Simulation summary

According to LAK, Rb3P (P63/mmc) has a unit cell volume (Z = 2) of 318.3 Å³.
According to optB86b-vdW, AlTeI (P2₁/c) has a unit-cell volume (Z = 4) of 426.4 Å³.
At the r²SCAN level, Hf₃TiO₈ (Amm2) shows a conventional cell volume (24 atoms) of 256.6 Å³ and a volume per atom of 10.69 Å³.
According to r2SCAN+rVV10, Rb₃Sb₂Br₉ (P-3m1) has a unit-cell volume of 497.0 Å³ and a number of formula units Z of 1.
According to PET-OMat-S (machine-learned potential), rutile (titania) has a unit-cell volume of 64.21 Å³ and a number of atoms in the cell of 6.
At the r2SCAN+U level, ZnMo₂O₄ (Fd-3m) shows a unit-cell volume (56 atoms) of 673.1 Å³ and a volume per atom of 12.02 Å³.
According to GGA-PBEsol, Na₂SiO₃ (disodium metasilicate) (Cmc2₁) has a unit-cell volume (Z = 4) of 309.1 Å³.
According to rev-vdW-DF2, Zr₂Si₆C₅Ge₃ (P3m1) has a unit cell volume (16 atoms) of 234.9 Å³.
At the r²SCAN level, Ge₅Si₃ (P-4m2) shows a unit cell volume of 173.7 Å³ and a number of formula units Z of 1.
According to r2SCAN+rVV10, Li₃YBr₆ (lithium yttrium bromide) (C2/m) has a unit cell volume (20 atoms) of 512.2 Å³ and a volume per atom of 25.61 Å³.
At the r²SCAN level, TaNb4Sb4 (I4/m) shows a unit-cell volume (Z = 2) of 384.7 Å³.
At the HSE level, Mg₇Al₂₂O₄₀ (Cm) shows a cell volume V of 1293 Å³, a number of formula units Z of 2 and a volume per atom of 9.370 Å³.
According to BEEF-vdW, Ti3S2Te4 (P3m1) has a unit cell volume (9 atoms) of 237.5 Å³ and a volume per atom of 26.38 Å³.
At the r2SCAN+rVV10 level, H₄CuO₂F₂ (C2/m) shows a cell volume V (18 atoms) of 142.8 Å³ and a volume per atom of 7.931 Å³.
At the GGA-PBEsol level, PbGe₉ (R3m) shows a volume of the conventional unit cell (hexagonal axes, 30 atoms) of 736.2 Å³ and a volume per atom of 24.54 Å³.
According to GGA-PBEsol, Cu₅In (P-62m) has a volume of the conventional unit cell of 77.27 Å³, a number of formula units Z of 1 and a volume per atom of 12.88 Å³.
According to r²SCAN, LiAgIn₂S₄ (I-4) has a unit cell volume (Z = 2) of 379.7 Å³ and a volume per atom of 23.73 Å³.
According to PET-MAD-S 1.6 (machine-learned potential), MgCuAsCl (I-4m2) has a conventional cell volume of 310.1 Å³, a number of atoms in the cell of 16 and a volume per atom of 19.38 Å³.
According to SCAN+rVV10, Al₃As₂Sb (Imm2) has a unit cell volume (12 atoms) of 296.8 Å³ and a volume per atom of 24.73 Å³.
According to r²SCAN, Mo2Pt (Cmcm) has a volume of the unit cell (12 atoms) of 186.2 Å³ and a volume per atom of 15.52 Å³.
According to r2SCAN+rVV10, In2TiSe3 (P21/m) has a volume of the unit cell of 296.0 Å³, a number of atoms in the cell of 12 and a volume per atom of 24.67 Å³.
According to PET-OMat-S (machine-learned potential), InGaAl₂SbAs₃ (Cm) has a volume of the conventional unit cell (16 atoms) of 426.2 Å³.
According to PET-OMAD-S+D3(BJ) (machine-learned potential), Mo2SSe3 (P21/m) has a conventional cell volume of 217.6 Å³ and a number of formula units Z of 2.
According to rMS-RPBEl, CaPdRuGe₂ (I-4m2) has a volume of the conventional unit cell (10 atoms) of 183.1 Å³.
At the r²SCAN level, LuAg₄ (I4/m) shows a cell volume V (Z = 2) of 186.1 Å³.
At the r²SCAN level, BaSn (Cmcm) shows a unit cell volume of 319.6 Å³, a number of formula units Z of 4 and a volume per atom of 39.95 Å³.
At the HSE level, RuCoCuGa (P4mm) (remark: doubtful) shows a unit cell volume of 52.12 Å³, a number of atoms in the cell of 4 and a volume per atom of 13.03 Å³.
According to SevenNet-0 (machine-learned potential), Ga₂Al₃ (R-3m) has a unit cell volume (hexagonal axes) of 258.4 Å³ and a number of atoms in the cell of 15.
According to GGA-PBEsol, ScPt₂Pd (P4/mmm) has a volume of the conventional unit cell (Z = 1) of 61.54 Å³ and a volume per atom of 15.39 Å³.
At the r2SCAN+rVV10 level, TiNbGaC (P-3m1) shows a unit cell volume of 111.6 Å³ and a number of formula units Z of 2.
At the r2SCAN+rVV10 level, CsCl-type ZrZn shows a cell volume (Z = 1) of 36.32 Å³.
At the r2SCAN+rVV10 level, NdGa (Cmcm) shows a cell volume V (8 atoms) of 208.0 Å³.